Calculated properties

orthorhombic Zr2Pd3Pt3 [Pmmm] was studied in DFT-r2SCAN, where its bulk modulus equals 213 GPa. kotulskite (PdTe) [P63/mmc] was studied in DFT-r2SCAN, where its bulk modulus equals 105 GPa. Within r2SCAN+U, monoclinic BaMn2Fe4O11 [Cc] is found to have a bulk modulus of 167 GPa. Within DFT-r2SCAN, orthorhombic Pd2B [Pnnm] is found to have a bulk modulus of 186 GPa. hexagonal ZrI3 [P63/mcm] was studied in r2SCAN+rVV10, where its bulk modulus equals 16 GPa. GdIn11Ge6Te35Se [P1] was studied in r2SCAN+rVV10, where its bulk modulus equals 14 GPa. filled skutterudite YRu4P12 was studied in DFT-r2SCAN, where its bulk modulus equals 175 GPa. Experiment gives YRu4P12 (Im-3) a bulk modulus of 183 GPa (filled skutterudite). orthorhombic K4VP2S9 [Pna21] was studied in r2SCAN+rVV10, where its bulk modulus equals 22 GPa. triclinic Cu3AuS2 [P1] was studied in DFT-r2SCAN, where its bulk modulus equals 62 GPa. Within LDA+U, cubic GaVO4 [F-43m] is found to have a bulk modulus of 102 GPa. Within PET-OMat-S (machine-learned potential), tetragonal Y5AuIn4 [P4/mmm] is found to have a bulk modulus of 60 GPa. Within r2SCAN+rVV10, orthorhombic HoOBr [Pmmn] is found to have a bulk modulus of 34 GPa.